Computed values

Ba5Pb3O8 (I4mm) / HSE06+D3 / conventional cell volume: 628.9 Å³ / number of atoms in the cell: 32
SrCa2Al (P4mm) / GGA-PBEsol / cell volume: 139.8 Å³ / number of atoms in the cell: 4
Mg2MnPN4 (Fmm2) / r²SCAN / cell volume V: 355.3 Å³ / number of formula units Z: 4
Fe2Co2Rh (R-3m) / r²SCAN / cell volume (hexagonal axes, 15 atoms): 181.5 Å³ / volume per atom: 12.10 Å³
Cu (copper) (Fd-3m) / GGA-PBE / conventional cell volume: 308.2 Å³ / number of atoms in the cell: 24 / volume per atom: 12.84 Å³
Cu2Ga2SSe3 (C2) / HSEsol / volume of the conventional unit cell: 329.0 Å³ / number of formula units Z: 2
Mg3HfCo8 (R3m) / r²SCAN / unit cell volume (hexagonal axes, Z = 3): 480.2 Å³
chalcopyrite magnesium germanium phosphide / DFT-LDA / unit cell volume: 343.3 Å³ / number of atoms in the cell: 16